Simulation summary

With rev-vdW-DF2, we obtain for Tl2SrXeS2 in P-3m1 a conventional cell volume (12 atoms) of 418.2 Å³.

Calculations on TaTiC₂ in R3̄m, no. 166 with DFT (PBEsol) yield a conventional cell volume (hexagonal axes, Z = 3) of 125.7 Å³.

With DFT (PBE), we obtain for Al₂Sc₃N₅ in R3̄m, no. 166 a conventional cell volume (hexagonal axes, 30 atoms) of 309.2 Å³ and a volume per atom of 10.31 Å³.

Calculations on Ag₃Ni₄Co in Cmmm, no. 65 with EAM (force field) yield a conventional cell volume (Z = 2) of 219.7 Å³ and a volume per atom of 13.73 Å³.

Calculations on AuPd₂W₃Hf₆ in Cmmm, no. 65 with DFT (PBEsol) yield a conventional cell volume (24 atoms) of 431.4 Å³ and a volume per atom of 17.98 Å³.

With r2SCAN meta-GGA, we obtain for CuCa₂F₆ in Cmce, no. 64 a conventional cell volume of 461.9 Å³ and a number of formula units Z of 4.

With PBE+U, we obtain for Ta₂NiO₆ in P4₂/mnm, no. 136 a conventional cell volume of 209.7 Å³, a number of formula units Z of 2 and a volume per atom of 11.65 Å³.

With r2SCAN meta-GGA, we obtain for AlGaK₂F₆ in R3̄, no. 148 a conventional cell volume (hexagonal axes) of 456.6 Å³, a number of atoms in the cell of 30 and a volume per atom of 15.22 Å³.